DFT results

| Compound | Symmetry | Functional | Flat-surface solar absorptance [%] | Plasmonic figure of merit −ε′/ε″ at 633 nm | Optical reflectance for 633 nm light [%] | Visible light transmittance of a film 10 nm thick [%] |
|---|---|---|---|---|---|---|
| Bi₄Pt₃Te₂ | P31m, #157 | r²SCAN | 33 | 0.18 | 56 | 20 |